Calculated properties

Task: estimate the r2SCAN result for C3Mo2Zr2 in C2/m.
Answer: mean interband contribution to Im ε between 800 and 2500 nm 27.9, mean absorption cross section per unit volume of a small sphere in water at wavelengths from 700 to 1350 nm 5.5 μm² per μm³ and mean absorption cross section per unit volume of a small sphere in water at wavelengths from 400 to 700 nm 12.9 μm² per μm³